- ZrFeSn2 (space group Cmcm): r²SCAN unit-cell volume (16 atoms) 315.0 Å³, volume per atom 19.69 Å³
- In2PSb (space group P3m1): r²SCAN volume of the unit cell 120.9 Å³, number of formula units Z 1
- GaAl2NP2 (space group Imm2): r²SCAN unit cell volume (Z = 2) 201.1 Å³
- HfZrPt2S6Se2 (space group Cm): BEEF-vdW unit cell volume 573.5 Å³, number of atoms in the cell 24
- HfFe5B2 (space group Immm): r²SCAN unit-cell volume 176.4 Å³, number of atoms in the cell 16
- Ti3FeN (space group Cmcm): PET-OMat-S (machine-learned potential) unit-cell volume (20 atoms) 254.1 Å³
- BaMg2Te2S (space group Imm2): HSE unit-cell volume 354.2 Å³, number of atoms in the cell 12
- ordered CdS0.5Te0.5 (space group R-3m): PET-OMAD-S (machine-learned potential) volume of the unit cell (hexagonal axes, 12 atoms) 278.9 Å³, volume per atom 23.24 Å³
- Pb2Sn6Se7S (space group Cm): r²SCAN unit cell volume 899.8 Å³, number of formula units Z 2, volume per atom 28.12 Å³
- RbMg(CO3)F (space group P-62m): r²SCAN unit cell volume 277.0 Å³, number of atoms in the cell 21
- Fr2MgSeS (space group Ima2): GGA-PBEsol conventional cell volume 714.3 Å³, number of formula units Z 4
- V4NiZn (space group P4/mmm): HSEsol unit cell volume (Z = 1) 74.08 Å³
- TiNb5 (space group C2/m): r²SCAN unit-cell volume (12 atoms) 214.3 Å³, volume per atom 17.86 Å³
- NbO2 (space group Fm-3m): r²SCAN cell volume V 122.8 Å³, number of atoms in the cell 12
- GeSi3 (space group P21/m): Tersoff (force field) cell volume 165.1 Å³, number of formula units Z 2
- Na3Hg2PdO6 (space group C2/m): r²SCAN cell volume V (24 atoms) 305.8 Å³
- Cu2CoTe3 (space group C2/m): r²SCAN unit cell volume (24 atoms) 528.5 Å³
- TbB3O6 (space group C2/c): r²SCAN unit cell volume 383.6 Å³, number of formula units Z 4
- rhombohedral BaBiO3: HSE volume of the conventional unit cell (hexagonal axes) 493.3 Å³, number of atoms in the cell 30
- TiVSnS6 (space group Cm): PBE+D3(BJ) volume of the unit cell (18 atoms) 341.2 Å³
- Sr4PBr5 (space group C2/m): HSE unit-cell volume (Z = 2) 731.0 Å³
- WFe (space group Pm-3m): r²SCAN unit cell volume 27.28 Å³, number of atoms in the cell 2, volume per atom 13.64 Å³
- TiZnSb (space group P4/nmm): HSE volume of the conventional unit cell 115.8 Å³, number of atoms in the cell 6
- Mg2Zn2S3Se (space group C2/m): GGA-PBEsol unit cell volume 275.8 Å³, number of formula units Z 2, volume per atom 17.24 Å³
- SrMg2Pd (space group Cmcm): PET-OMat-S (machine-learned potential) volume of the unit cell (Z = 4) 411.8 Å³
- CsRbPdBr5F (space group Imm2): rev-vdW-DF2 unit cell volume 564.1 Å³, number of atoms in the cell 18
- L10 NiPd: PET-OMat-S (machine-learned potential) unit cell volume (2 atoms) 26.35 Å³, volume per atom 13.17 Å³
- Mg2Ni9O13 (space group C2/m): r²SCAN+U unit-cell volume 441.6 Å³, number of atoms in the cell 48
- MoTc4Si3 (space group Cmcm): r²SCAN unit cell volume (Z = 4) 434.6 Å³, volume per atom 13.58 Å³
- SnTiMoS5Se (space group Cm): rVV10 unit cell volume 381.7 Å³, number of formula units Z 2, volume per atom 21.21 Å³
- SnSiO4 (space group F-43m): rigid-ion Morse (force field) cell volume 540.8 Å³, number of formula units Z 4
- NaBaLaWO6 (space group F-43m): LDA cell volume 607.4 Å³, number of formula units Z 4